formula & symmetry & functional & result \\
\hline
tetragonal BaCrS$_2$ & P4/nmm, tetragonal & PBEsol & unit-cell volume (Z = 2) 183.7 Å³ \\
orthorhombic FePtNi$_2$ & Pmmm, orthorhombic & EAM (force field) & unit-cell volume 46.14 Å³; number of atoms in the cell 4 \\
monoclinic SbPTeSe$_2$ & Cm, monoclinic & r²SCAN+D3(BJ) & unit-cell volume 550.4 Å³; number of formula units Z 4 \\
orthorhombic Ge$_2$ZrSiO$_6$ & Amm2, orthorhombic & r2SCAN & unit-cell volume 254.8 Å³; number of atoms in the cell 20; volume per atom 12.74 Å³ \\
monoclinic Hf$_3$ZrO$_2$ & C2/m, monoclinic & r2SCAN & unit-cell volume 369.8 Å³; number of formula units Z 4 \\
hexagonal Ti$_2$Mn$_3$Ge & P6$_3$/mmc, hexagonal & r2SCAN & unit-cell volume 170.0 Å³; number of formula units Z 2 \\
rhombohedral ScGa$_2$Al$_2$N$_5$ & R3m, rhombohedral & PET-OMAD-S (machine-learned potential) & unit-cell volume (hexagonal axes) 347.0 Å³; number of formula units Z 3 \\
monoclinic Ru$_5$Ni$_2$Pt & Cm, monoclinic & MACE-MPA-0 (machine-learned potential) & unit-cell volume 215.2 Å³; number of atoms in the cell 16 \\
orthorhombic ZnSiN2 & Pna21 & revPBE+D3 & unit-cell volume (Z = 4) 163.8 Å³ \\
tetragonal HfSiO$_4$ (hafnium silicate) & I4$_1$md, tetragonal & PET-OMAD-S+D3(BJ) (machine-learned potential) & unit-cell volume (24 atoms) 239.6 Å³; volume per atom 9.983 Å³ \\
rhombohedral Th$_3$N$_4$ (thorium(IV) nitride) & R-3m, rhombohedral & OFR2 & unit-cell volume (hexagonal axes) 349.4 Å³; number of atoms in the cell 21 \\
tetragonal SeO$_2$ (selenium dioxide) & P4$_2$/mbc, tetragonal & r²SCAN+rVV10 & unit-cell volume 347.5 Å³; number of formula units Z 8 \\